Simulation summary

formula; case; method; remark; result
P63/mmc Co(0001) on Fm-3m GeTe(111); -; r2SCAN+rVV10 with HSE06 band edges; this method failed a lab check: a barrier's change between two metals on one substrate; "Φ_Bn 0.15 eV; Φ_Bp 0.13 eV"
Si(111) with a Sc5Si3 overlayer, with segregated Au; -; r2SCAN with HSE06 band edges; this method failed its lab check; "Φ_Bn 0.27 eV; Φ_Bp 0.85 eV"
film of amorphous Zr0.9Er0.1O1.95 on 4H-SiC; -; r2SCAN with hybrid band edges; "a learned potential made the glass; this method failed a lab check: barrier for electrons; 4f levels left out"; electron injection barrier 0.272 eV
GaAs(110) with a Nb3In overlayer; -; r2SCAN with HSE06 band edges; this method failed its lab check; "Φ_Bn 0.45 eV; Φ_Bp 0.78 eV"
film of amorphous Hf0.9Er0.1O1.95 on GaN; -; r2SCAN with hybrid band edges; "a learned potential made the glass; this method failed a lab check: barrier for electrons; 4f levels left out"; electron injection barrier 1.823 eV
P63/mmc Re(0001) on a Fm-3m PbF2(111) substrate; -; r2SCAN+rVV10 with HSE06 band edges; this method failed a lab check: a barrier's change between two metals on one substrate; "Φ_Bn 1.98 eV; Φ_Bp 3.45 eV"
Rh(001) on Ta2O5(100) (B-type pentoxide structure); -; r2SCAN+rVV10 with HSE06 band edges; -; Φ_Bn 1.36 eV
P63/mmc Ti2AlC(0001) on a Pnnm In4Te3(010) substrate; -; r2SCAN+rVV10 with HSE06 band edges; this method failed a lab check: a barrier's change between two metals on one substrate; "Φ_Bn 0.566 eV; Φ_Bp -0.0998 eV"
amorphous Sr0.9Si0.1O1.1 on GaN; -; r2SCAN with hybrid band edges; "a learned potential made the glass; this method failed a lab check: barrier for electrons"; electron injection barrier 1.537 eV
P63/mmc PdTe(10-10) on a Fm-3m Ba2MgWO6(110) substrate; -; r2SCAN+rVV10 with HSE06 band edges; this method failed a lab check: a barrier's change between two metals on one substrate; "Φ_Bn 0.81 eV; Φ_Bp 3.48 eV"
I4/mcm TiSb2(101) on a Fm-3m SrS(100) substrate; -; r2SCAN+rVV10 with HSE06 band edges; this method failed a lab check: a barrier's change between two metals on one substrate; "Φ_Bn 1.00 eV; Φ_Bp 2.41 eV"
Fm-3m Co(100) on a P-4m2 AlGaAs2(001) [zincblende (100)] substrate; -; r2SCAN+rVV10 with HSE06 band edges; this method failed a lab check: a barrier's change between two metals on one substrate; "Φ_Bn 1.20 eV; Φ_Bp 0.548 eV"
Fd-3m LaNi2(111) on a R-3c Fe2O3(0001) substrate; -; r2SCAN+rVV10 with HSE06 band edges; this method failed a lab check: a barrier's change between two metals on one substrate; "Φ_Bn 0.964 eV; Φ_Bp 2.48 eV"
Ir(111) on CaMoO4(001) (scheelite structure); -; r2SCAN+rVV10 with HSE06 band edges; -; Φ_Bn 0.976 eV
CdZnTe2(001) with a Zn overlayer; -; r2SCAN with HSE06 band edges; "this method failed a lab check: a barrier's change between two contacts on one III–V crystal; this method failed a lab check: a barrier's change between two nitrides or other such compounds on Si or Ge"; "Φ_Bn 0.408 eV; Φ_Bp 1.07 eV"
GaP(001) with a Ni2In overlayer; -; r2SCAN with HSE06 band edges; this method failed its lab check; "Φ_Bn 1.12 eV; Φ_Bp 1.11 eV"
P41212 Ti5Si4(100) on a Cmcm BaZnOS(110) substrate; -; r2SCAN+rVV10 with HSE06 band edges; this method failed a lab check: a barrier's change between two metals on one substrate; "Φ_Bn 1.14 eV; Φ_Bp 2.24 eV"
Pm-3m ScPt(110) on a P-3m1 Sm2O2S(0001) substrate, coincidence cell 2; -; r2SCAN+rVV10 with HSE06 band edges; "this method failed a lab check: a barrier's change between two metals on one substrate; 4f levels left out"; "Φ_Bn 0.791 eV; Φ_Bp 3.14 eV"
Fm-3m LaSb(100) on a R-3m MgCN2(01-12) substrate; -; r2SCAN+rVV10 with HSE06 band edges; this method failed a lab check: a barrier's change between two metals on one substrate; "Φ_Bn 1.95 eV; Φ_Bp 3.08 eV"
Fm-3m Al(100) on a F-43m TiPtGe(100) substrate; -; r2SCAN+rVV10 with HSE06 band edges; this method failed a lab check: a barrier's change between two metals on one substrate; "Φ_Bn 0.92 eV; Φ_Bp 0.59 eV"
Fm-3m Ag(111) on R-3m RbHoSe2(10-14); -; r2SCAN+rVV10 with HSE06 band edges; "this method failed a lab check: a barrier's change between two metals on one substrate; 4f levels left out"; "Φ_Bn 0.757 eV; Φ_Bp 1.81 eV"
HfGa2 on c-BN(001); -; r2SCAN with HSE06 band edges; this method failed its lab check; "Φ_Bn 3.22 eV; Φ_Bp 2.56 eV"
N in place of Si at the interface of NiSi(001) on Si(001); 1.12×10¹⁴ per cm²; hybrid DFT (HSE06); "another sort of site lies lower; a nearly equal site gives another shift; this method puts another site lower; an idealized interface; the same calculation in r2SCAN failed its lab check"; "electron injection barrier at the contact 0.80 eV; p-type SBH 0.35 eV"
P63/mmc Ti(10-10) on P-3m1 SnS2(0001); -; r2SCAN+rVV10 with HSE06 band edges; this method failed a lab check: a barrier's change between two metals on one substrate; "Φ_Bn 0.96 eV; Φ_Bp 1.32 eV"
P6/mmm ZrB2(10-11) on a Pnma BaCl2(001) substrate; -; r2SCAN+rVV10 with HSE06 band edges; this method failed a lab check: a barrier's change between two metals on one substrate; "Φ_Bn 1.43 eV; Φ_Bp 4.82 eV"
Pm-3n W(110) on P42/ncm AuI(001); -; r2SCAN+rVV10 with HSE06 band edges; this method failed a lab check: a barrier's change between two metals on one substrate; "Φ_Bn 1.99 eV; Φ_Bp 0.11 eV"
V(110) on Y2O3(110) (bixbyite structure); -; r2SCAN+rVV10 with HSE06 band edges; -; Φ_Bn 1.41 eV
amorphous Y0.7Ta0.3O1.8 on GaN; -; r2SCAN with hybrid band edges; "a learned potential made the glass; this method failed a lab check: barrier for electrons"; electron injection barrier 1.446 eV
VSi2 on CdTe(110); -; r2SCAN with HSE06 band edges; "this method failed a lab check: a barrier's change between two contacts on one III–V crystal; this method failed a lab check: a barrier's change between two nitrides or other such compounds on Si or Ge"; "Φ_Bn 0.114 eV; Φ_Bp 1.13 eV"
V on InGaP2(110); -; r2SCAN with HSE06 band edges; "this method failed a lab check: a barrier's change between two contacts on one III–V crystal; this method failed a lab check: a barrier's change between two nitrides or other such compounds on Si or Ge"; "Φ_Bn 0.89 eV; Φ_Bp 0.84 eV"
ZrSi on Ge(110); -; r2SCAN with HSE06 band edges; -; "Φ_Bn 0.458 eV; Φ_Bp 0.195 eV"
amorphous Nb0.9Ga0.1O2.4 on GaN; -; r2SCAN with hybrid band edges; "a learned potential made the glass; this method failed a lab check: barrier for electrons"; electron injection barrier 0.896 eV